Calculated properties

Formula; Symmetry; Theory; Result
LiCuF2; R-3m, #166; r²SCAN shifted to the HSE06 gap; "refractive index in the long-wavelength limit 1.84; ion-clamped dielectric constant 3.38; refractive index at a wavelength of 589 nm 1.91; static electronic birefringence 0.308; birefringence at a wavelength of 589 nm 0.373; Abbe coefficient 17"
LaAuS2; R-3m, #166; GGA-PBEsol; "wavenumber of the lowest-lying optical phonon at the Brillouin zone centre (negative if imaginary) 54.76 cm^-1; mean electronic dielectric constant ε∞ 5.732; orientationally averaged refractive index in the long-wavelength limit 2.394; birefringence (ne − no) 0.405"
K3Tl2S4; C2/c; r²SCAN+rVV10; "electric field gradient (EFG) Vzz at thallium nuclei 7.39 ×10²¹ V/m²; EFG asymmetry parameter η at the Tl site 0.67"
CaAu2Zn2; I4/mmm, #139; r2SCAN meta-GGA; density of states at the Fermi level with spin-orbit coupling 0.33 per eV per atom